Rb2LaAcSe4 (P2/m, No. 10) was studied in r²SCAN+rVV10 shifted to the HSE06 gap, where its refractive index at 589 nm (perpendicular to the ab plane) equals 2.23, its refractive index at 589 nm (along b) equals 2.37 and its refractive index at 589 nm (along a) equals 2.37.
Within r²SCAN+U shifted to the HSE06 gap, MnCrNbO6 (P42nm, No. 102) is found to have a refractive index at 589 nm (across c) of 2.62 and a refractive index at 589 nm (along c) of 2.78.
Within r²SCAN+U+rVV10 shifted to the HSE06 gap, NaVBr4 (P-1) is found to have a refractive index at 589 nm (at 45° from b) of 1.92, a refractive index at 589 nm (at 33° from a) of 2.13 and a refractive index at 589 nm (at 46° from c) of 2.19.
Within r²SCAN+rVV10 shifted to the HSE06 gap, Rb2PdS2 (Immm, No. 71) is found to have a refractive index at 589 nm (along a) of 2.81, a refractive index at 589 nm (along b) of 2.39 and a refractive index at 589 nm (along c) of 2.00.